DFT results

According to r2SCAN, CuAgAl2 in P4/mmm has a ⟨V_Bader⟩(Cu) of 17.4 Å3, a ⟨V_Bader⟩(Ag) of 19.3 Å3 and a ⟨V_Bader⟩(Al) of 11.2 Å3.

At the r2SCAN+U level, suzukiite (BaVSi2O7) shows a ⟨V_Bader⟩(Ba) of 22.7 Å3, a ⟨V_Bader⟩(V) of 8.2 Å3, a ⟨V_Bader⟩(Si) of 2.7 Å3 and a ⟨V_Bader⟩(O) of 15.6 Å3.

According to r2SCAN, Ti3GeC in Cmcm has a ⟨V_Bader⟩(Ti) of 10.8 Å3, a ⟨V_Bader⟩(Ge) of 23.4 Å3 and a ⟨V_Bader⟩(C) of 13.6 Å3.

At the r2SCAN level, ScCu4Zn8 in I4/mmm shows a ⟨V_Bader⟩(Sc) of 12.0 Å3, a ⟨V_Bader⟩(Cu) of 13.3 Å3 and a ⟨V_Bader⟩(Zn) of 14.3 Å3.

At the r2SCAN level, ScMn4Pd15 in P4/mmm shows a ⟨V_Bader⟩(Sc) of 9.8 Å3, a ⟨V_Bader⟩(Mn) of 10.9 Å3 and a ⟨V_Bader⟩(Pd) of 16.5 Å3.

According to r2SCAN, Ba2In2Sn2As in C2/m has a ⟨V_Bader⟩(Ba) of 29.3 Å3, a ⟨V_Bader⟩(In) of 30.4 Å3, a ⟨V_Bader⟩(Sn) of 38.3 Å3 and a ⟨V_Bader⟩(As) of 34.6 Å3.

At the r2SCAN level, Ba2AgAu in P2_1/m shows a ⟨V_Bader⟩(Ba) of 31.9 Å3, a ⟨V_Bader⟩(Ag) of 37.3 Å3 and a ⟨V_Bader⟩(Au) of 38.0 Å3.

At the r2SCAN level, Na2NpTi2S6 in C2/m shows a ⟨V_Bader⟩(Na) of 9.4 Å3, a ⟨V_Bader⟩(Np) of 18.9 Å3, a ⟨V_Bader⟩(Ti) of 9.7 Å3 and a ⟨V_Bader⟩(S) of 30.0 Å3.

According to r2SCAN+U, CaVP2O7 in P2_1/c has a ⟨V_Bader⟩(Ca) of 12.1 Å3, a ⟨V_Bader⟩(V) of 10.8 Å3, a ⟨V_Bader⟩(P) of 2.8 Å3 and a ⟨V_Bader⟩(O) of 14.7 Å3.

At the r2SCAN level, Y4PdAg in F-43m shows a ⟨V_Bader⟩(Y) of 20.9 Å3, a ⟨V_Bader⟩(Pd) of 34.8 Å3 and a ⟨V_Bader⟩(Ag) of 33.8 Å3.

According to r2SCAN+rVV10, NaPbCl3 in Cmcm has a ⟨V_Bader⟩(Na) of 10.1 Å3, a ⟨V_Bader⟩(Pb) of 23.7 Å3 and a ⟨V_Bader⟩(Cl) of 33.1 Å3.

According to r2SCAN, ordered In0.75Ga0.25 in Imm2 has a ⟨V_Bader⟩(In) of 25.6 Å3 and a ⟨V_Bader⟩(Ga) of 21.8 Å3.

At the r2SCAN+rVV10 level, Y8P3Te4Se in R-3m shows a ⟨V_Bader⟩(Y) of 16.1 Å3, a ⟨V_Bader⟩(P) of 31.6 Å3, a ⟨V_Bader⟩(Te) of 39.5 Å3 and a ⟨V_Bader⟩(Se) of 31.7 Å3.

At the r2SCAN level, Ba2MgPtAu in P4/nmm shows a ⟨V_Bader⟩(Ba) of 30.6 Å3, a ⟨V_Bader⟩(Mg) of 8.2 Å3, a ⟨V_Bader⟩(Pt) of 41.0 Å3 and a ⟨V_Bader⟩(Au) of 48.8 Å3.

According to r2SCAN+rVV10, C12H13N3O5 in P-1 has a ⟨V_Bader⟩(C) of 9.6 Å3, a ⟨V_Bader⟩(H) of 4.9 Å3, a ⟨V_Bader⟩(O) of 15.8 Å3 and a ⟨V_Bader⟩(N) of 10.0 Å3.

At the r2SCAN+U level, BiCo4O8 in C2/m shows a ⟨V_Bader⟩(Bi) of 20.0 Å3, a ⟨V_Bader⟩(Co) of 7.0 Å3 and a ⟨V_Bader⟩(O) of 12.8 Å3.

According to r2SCAN, Ca4PtZn3 in Pmm2 has a ⟨V_Bader⟩(Ca) of 16.2 Å3, a ⟨V_Bader⟩(Pt) of 37.8 Å3 and a ⟨V_Bader⟩(Zn) of 33.0 Å3.

At the r2SCAN level, Yb3GaC in Pm-3m shows a ⟨V_Bader⟩(Yb) of 17.8 Å3, a ⟨V_Bader⟩(Ga) of 40.3 Å3 and a ⟨V_Bader⟩(C) of 17.8 Å3.

At the r2SCAN level, Sc3Mg3CuGe2 in P-62m shows a ⟨V_Bader⟩(Sc) of 13.0 Å3, a ⟨V_Bader⟩(Mg) of 6.7 Å3, a ⟨V_Bader⟩(Cu) of 40.0 Å3 and a ⟨V_Bader⟩(Ge) of 35.7 Å3.

At the r2SCAN level, Cu3Se2 in P-42_1m shows a ⟨V_Bader⟩(Cu) of 13.1 Å3 and a ⟨V_Bader⟩(Se) of 23.7 Å3.

According to r2SCAN, V2Te3 in R-3c has a ⟨V_Bader⟩(V) of 12.1 Å3 and a ⟨V_Bader⟩(Te) of 33.9 Å3.

At the r2SCAN level, RhGa2 in Cmcm shows a ⟨V_Bader⟩(Rh) of 18.1 Å3 and a ⟨V_Bader⟩(Ga) of 13.7 Å3.

According to r2SCAN, Sc6CuC4 in Cmcm has a ⟨V_Bader⟩(Sc) of 10.7 Å3, a ⟨V_Bader⟩(Cu) of 26.3 Å3 and a ⟨V_Bader⟩(C) of 18.7 Å3.

At the r2SCAN level, Zr2FeGe2 in P4/mbm shows a ⟨V_Bader⟩(Zr) of 15.1 Å3, a ⟨V_Bader⟩(Fe) of 16.4 Å3 and a ⟨V_Bader⟩(Ge) of 20.3 Å3.

According to r2SCAN+rVV10, PdHfTe2 in P2_1/c has a ⟨V_Bader⟩(Pd) of 19.4 Å3, a ⟨V_Bader⟩(Hf) of 14.3 Å3 and a ⟨V_Bader⟩(Te) of 36.9 Å3.

According to r2SCAN+U, Ba3YMo2O9 in Cm has a ⟨V_Bader⟩(Ba) of 22.3 Å3, a ⟨V_Bader⟩(Y) of 11.7 Å3, a ⟨V_Bader⟩(Mo) of 9.8 Å3 and a ⟨V_Bader⟩(O) of 13.2 Å3.

According to r2SCAN, BaNbS3 in Pm-3m has a ⟨V_Bader⟩(Ba) of 26.3 Å3, a ⟨V_Bader⟩(Nb) of 12.2 Å3 and a ⟨V_Bader⟩(S) of 25.9 Å3.

According to r2SCAN, RbIrPbH6 in P3m1 has a ⟨V_Bader⟩(Rb) of 27.7 Å3, a ⟨V_Bader⟩(Ir) of 20.7 Å3, a ⟨V_Bader⟩(Pb) of 28.3 Å3 and a ⟨V_Bader⟩(H) of 8.7 Å3.

According to r2SCAN, Sr3Zn3In2 in Cmcm has a ⟨V_Bader⟩(Sr) of 22.1 Å3, a ⟨V_Bader⟩(Zn) of 29.6 Å3 and a ⟨V_Bader⟩(In) of 33.9 Å3.

At the r2SCAN level, Mg2HfRh4Sn in P4/mmm shows a ⟨V_Bader⟩(Mg) of 5.1 Å3, a ⟨V_Bader⟩(Hf) of 12.8 Å3, a ⟨V_Bader⟩(Rh) of 21.3 Å3 and a ⟨V_Bader⟩(Sn) of 16.9 Å3.

According to r2SCAN+rVV10, Rb3Tb2DyTe6 in C2/m has a ⟨V_Bader⟩(Rb) of 29.6 Å3, a ⟨V_Bader⟩(Tb) of 18.5 Å3, a ⟨V_Bader⟩(Dy) of 18.1 Å3 and a ⟨V_Bader⟩(Te) of 49.6 Å3.

At the r2SCAN level, PtZn5 in P-62m shows a ⟨V_Bader⟩(Pt) of 20.5 Å3 and a ⟨V_Bader⟩(Zn) of 12.7 Å3.